Simulation summary

| Crystal | Space group | Functional | Remark | Result |
|---|---|---|---|---|
| K2HfO3 | #62 | HSE06 | - | conventional cell volume (Z = 4) 429.1 Å³ |
| orthorhombic LuFeO3 | - | PBE | - | conventional cell volume (Z = 4) 223.6 Å³; volume per atom 11.18 Å³ |
| ordered Mg0.8Zn0.2O | #12 | PBE | - | conventional cell volume 194.0 Å³; number of atoms in the cell 20 |
| iodyl fluoride | #9 | PBEsol+D3(BJ) | doubtful: this method may have relaxed the cell to another structure than the given one | conventional cell volume 225.9 Å³; number of atoms in the cell 16 |
| FeNi2Zn | #139 | r²SCAN | - | conventional cell volume (Z = 2) 91.60 Å³ |
| Sr4Fe3ZrO12 | #148 | r²SCAN+U | - | conventional cell volume (hexagonal axes) 724.2 Å³; number of formula units Z 3; volume per atom 12.07 Å³ |
| K2ZnSnF6 | #148 | r²SCAN | - | conventional cell volume (hexagonal axes) 479.7 Å³; number of atoms in the cell 30 |
| calcium metatantalate | #162 | HSE06 | - | conventional cell volume 120.5 Å³; number of formula units Z 1; volume per atom 13.39 Å³ |
| Pt2MnGa | Fm-3m | PBEsol | - | conventional cell volume 230.4 Å³; number of formula units Z 4 |
| LaLuCu2O2Se2 | #99 | r²SCAN+D3(BJ)-ATM | - | conventional cell volume 133.9 Å³; number of atoms in the cell 8; volume per atom 16.73 Å³ |
| NaCu4S3O | P3m1 | MACE-MPA-0 (machine-learned potential) | - | conventional cell volume 145.0 Å³; number of formula units Z 1 |
| Ba2CdF6 | P-3m1 | mBEEF | - | conventional cell volume (9 atoms) 148.6 Å³; volume per atom 16.52 Å³ |